First-principles data

Within r2SCAN, EuVO4 (I41/amd) is found to have a bulk over shear modulus of 2.70, a longitudinal sound speed of 5.91 km/s, a transverse sound speed of 2.94 km/s, a mean sound speed of 3.30 km/s, a Debye temperature of 409 K and a minimum lattice thermal conductivity of 1.1 W/(m K).
trigonal RuTiFeO₆ (No. 163) was studied in r²SCAN+U, where its bulk over shear modulus equals 1.93, its longitudinal sound speed equals 7.85 km/s, its transverse sound speed equals 4.35 km/s, its mean sound speed equals 4.85 km/s, its Debye temperature equals 661 K and its minimum lattice thermal conductivity equals 1.9 W/(m K).